{"compound": "Sr₂BiNiO₆", "space_group": "I4/m, #87", "method": "r2SCAN+U", "effective mass of holes in the a–b plane [m0]": 1.6, "effective mass of holes in the c direction [m0]": 0.41}
{"compound": "Na3Tl3MnCl8", "space_group": "R-3m", "method": "r2SCAN+U+rVV10", "effective mass of holes in the a–b plane [m0]": 3.6, "effective mass of holes in the c direction [m0]": 0.84}
{"compound": "CaSn(OH)2Br2", "space_group": "P3m1", "method": "DFT-r2SCAN", "effective mass of holes in the a–b plane [m0]": 1.2}
{"compound": "Ga₂CrMoO₆", "space_group": "C2/c, #15", "method": "r2SCAN+U", "effective mass of holes at 4° to the c-axis [m0]": 5.3, "m* of holes at 4° from the normal to (100) [m0]": 13, "hole mass along the b-axis [m0]": 14}